{"compound": "orthorhombic Sb₂Se₃", "space_group": "Pnma, #62", "system": "point defect Hᵢ", "method": "HSE06", "remark": "The perfect crystal gains by a distortion that a defect or a carrier set off in another calculation, so it is probably unstable at 0 K, and these numbers are for the undistorted form", "(+/0) thermodynamic transition level above the valence band edge [eV]": 0.87, "(+/0) thermodynamic transition level below the conduction band edge [eV]": 0.01}
{"compound": "Ag1 As1 Ca1", "space_group": "P6̄2m, #189", "system": "CB electrons", "method": "HSE06 with spin–orbit coupling", "Seebeck coefficient at 900 K and a carrier concentration of 1e+18 cm⁻³ [uV/K]": 8, "Seebeck coefficient at 900 K and a carrier concentration of 1e+19 cm⁻³ [uV/K]": -54, "Seebeck coefficient at 900 K and a carrier concentration of 1e+20 cm⁻³ [uV/K]": -66}
{"compound": "Ba3 Cu2", "space_group": "P3̄m1, #164", "method": "r²SCAN", "volume-normalized absorption cross section of a small nanosphere in water (400–700 nm) [μm²/μm³]": 28, "volume-normalized absorption cross section of a small nanosphere in water (700–1350 nm) [μm²/μm³]": 9.8}
{"compound": "monoclinic HfO2", "space_group": "P21/c", "system": "Ba on Hf's site next to Ca on Hf's site", "method": "HSE06", "remark": "the host may rearrange around Ba_Hf–Ca_Hf(0)", "defect magnetic moment μ in the q = 0 state [Bohr magnetons]": 0}
{"compound": "Al1 Nb1 W6", "space_group": "P4/mmm, #123", "method": "MACE-MPA-0 (machine-learned potential)", "cell volume per atom [A^3/atom]": 16.1}
{"compound": "Ga5 Sr1 Zn2", "space_group": "Immm, #71", "method": "r²SCAN", "bare intraband plasma frequency ħω_p [eV]": 5.07, "lowest principal unscreened plasma frequency [eV]": 3.63, "energy of the lowest-lying plasmon [eV]": 12.83, "plasmonic figure of merit −ε′/ε″ at 633 nm": 0.53, "percentage of solar radiation absorbed by an opaque slab [%]": 27, "fraction of daylight transmitted by a 10-nm-thick film [%]": 11}
{"compound": "C4 Se6", "space_group": "P2₁/c, #14", "method": "SG4", "hole effective mass (harmonic mean over directions) [m_0]": 1.248}
{"compound": "Ga1 N1", "system": "point defect Pb_Ga, in the growth limit that most favours this defect", "method": "r2SCAN with HSE06 band edges", "formation energy (EF = Eg/2) [eV]": 3.44}
{"compound": "La2MnCo3As4", "space_group": "P-4m2", "method": "r²SCAN", "bulk modulus [GPa]": 100}
{"compound": "alpha-Ce", "method": "r²SCAN", "Ce 5d PDOS per atom integrated over occupied states": 2.5, "normalized first moment of the occupied Ce 5d projected density of states about EF [eV]": -1.39, "Ce 4f PDOS per atom integrated over occupied states": 1.1, "normalized first moment of the occupied Ce 4f projected density of states about EF [eV]": -0.69}
{"compound": "Br1 H1 S1 Tl2", "space_group": "P2₁/m, #11", "system": "uniaxial strain ∥ [100]: +2%, transverse dimensions constant", "method": "r²SCAN", "lowest zone-centre optic mode frequency (negative when imaginary) [cm-1]": 22.29, "relative permittivity εr (electronic contribution, averaged over directions)": 5.480, "directionally averaged long-wavelength refractive index": 2.341}
{"compound": "CuAs2", "space_group": "P21/c", "method": "r²SCAN", "bulk modulus [GPa]": 76}
{"compound": "6H-SiC(0001) covered by RhPb₂", "method": "r2SCAN with HSE06 band edges", "remark": "this method failed its lab check", "electron barrier height [eV]": 1.15, "hole barrier height [eV]": 1.76}
{"compound": "Ba2 Ca1 Cu2 O8 Tl2", "space_group": "I4/mmm, #139", "method": "r2SCAN+D3", "remark": "in its own antiferromagnetic order", "magnetic moment per atom [μB per atom]": 0.00}
{"compound": "Cs3Sr(BO3)2", "space_group": "P-3m1", "method": "r²SCAN", "first-neighbor distance r(B–O) [Å]": 1.38, "first-neighbor distance r(Sr–O) [Å]": 2.54, "first-neighbor distance r(Cs–O) [Å]": 3.05}
{"compound": "O4 Rb2 Tc1", "space_group": "Pnma, #62", "method": "r²SCAN", "energy above hull (E_hull) [meV atom⁻¹]": 6, "cohesive energy [eV atom⁻¹]": 4.57, "ρ [g/cc]": 3.94}
{"compound": "Ni1 Sn1", "space_group": "P6₃/mmc, #194", "system": "lattice parameters set to IrSn values", "method": "HSE06", "magnetic moment per atom [μB per atom]": 0.13}
{"compound": "Ag3 Ga1 In2 Te6", "space_group": "C2, #5", "method": "r2SCAN+D3(BJ)", "cell volume per atom [A^3/atom]": 32.3}
{"compound": "Ba1 Ce1 Ge1 O5", "space_group": "C2/c, #15", "method": "r2SCAN shifted to the HSE06 gap", "refractive index extrapolated to infinite wavelength": 1.88, "electronic part of the relative permittivity (εel)": 3.52, "real part of the complex refractive index at 589 nm": 1.92, "optical birefringence (λ → ∞)": 0.094, "589 nm birefringence": 0.102, "Abbe's number": 30}
{"compound": "Mg4 Mo3 O12", "space_group": "Pnma, #62", "system": "point defect V_O×, Wyckoff 8d, x = 0.02, y = 0.62, z = 0.28, oxygen-rich growth", "method": "r2SCAN+U", "formation energy [eV]": 4.45}
{"compound": "Cu1 H6 O6 Sr2", "space_group": "P2₁/c, #14", "method": "HSE06", "electronic part of the relative permittivity (εel)": 2.93, "optical refractive index": 1.71, "linear birefringence": 0.034, "reflectance in the transparent region below the gap": 0.069, "electronic polarizability [Å³ per formula unit]": 13.3}
{"compound": "Ba1 Ga1 Ge1", "space_group": "P6̄m2, #187", "method": "r²SCAN", "Bader volume averaged over Ba sites [Å3]": 29.2, "Bader volume averaged over Ga sites [Å3]": 24.5, "Bader volume averaged over Ge sites [Å3]": 29.4}
{"compound": "Ca1 F4 Tl2", "space_group": "I4/mmm, #139", "method": "PET-MAD-S 1.6 (machine-learned potential)", "lowest zone-centre optic mode frequency (negative when imaginary) [cm-1]": -37.07}
{"compound": "Li1 Rh2 Si2", "space_group": "P4/mbm, #127", "method": "r²SCAN", "⟨q_Bader⟩(Li) [e]": 0.86, "⟨q_Bader⟩(Rh) [e]": -1.07, "⟨q_Bader⟩(Si) [e]": 0.64}
{"compound": "(113) Nb1 Ni6 Ta1 surface", "space_group": "P4/mmm, #123", "system": "spin-restricted", "method": "r²SCAN", "workfunction [eV]": 4.65}
{"compound": "F6 Na1 Ni1 Tl1", "space_group": "P3̄1c, #163", "method": "r2SCAN+U", "modulus of the Ni atomic spin moment with SO coupling [Bohr magnetons]": 1.75, "total ms (with SOC) [μB per formula unit]": 2.00}
{"compound": "Ca1 Sn3 Te4", "space_group": "Pm3̄m, #221", "method": "r²SCAN", "G_VRH [GPa]": 26.23, "Young's modulus (Voigt–Reuss–Hill average) [GPa]": 65.70, "Γ-point frequency of the computational cell's topmost phonon branch [cm-1]": 168.1, "Poisson's ratio (Hill)": 0.252, "longitudinal sound velocity vl (polycrystalline) [km/s]": 3.699, "vt (polycrystal) [km/s]": 2.129}
{"compound": "Cl8 Li3 Pu1", "space_group": "R3̄m, #166", "method": "r2SCAN+rVV10", "magnetic moment per atom [μB per atom]": 0.00}
{"compound": "As7 Bi1 In8", "space_group": "F4̄3m, #216", "method": "r2SCAN+rVV10", "rigidity modulus [GPa]": 26, "E-modulus [GPa]": 68}
{"compound": "Fm-3m InTe(100) on F-43m AlAs(110)", "method": "r2SCAN+rVV10", "shortest nearest-neighbor distance across the interface [Å]": 2.61, "dipole-induced potential shift at the interface [eV]": -0.332}
{"compound": "Er3 Fe1 Si3", "space_group": "C2/m, #12", "method": "r²SCAN", "DOS(EF) [per eV per atom]": 0.47}
{"compound": "Au1 Br1 Cs2", "space_group": "P4/mmm, #123", "method": "r2SCAN+rVV10 shifted to the HSE06 gap", "refractive index perpendicular to the c axis at 589 nm": 2.27, "c-axis refractive index at 589 nm": 2.17}